DFT results

Task: estimate the r²SCAN+rVV10 result for hexagonal HgAs$_2$O$_3$ (space group #191).
Answer: net magnetic moment 0.0 μB per atom

Q: What does r²SCAN give for tetragonal Ni$_6$BP$_2$ (space group #139)?
A: The net magnetic moment is 0.0 μB per atom.

Q: What does r²SCAN+rVV10, from the optical spectrum give for orthorhombic Nb$_2$NaS$_4$ (space group #25)?
A: The plasma energy of the free electrons is 2.07 eV.

Q: What does PBE+D3(BJ) give for a 2D sheet of hexagonal NbSSe (space group #186) (3 ML)?
A: The cleavage energy is 0.6 J/m².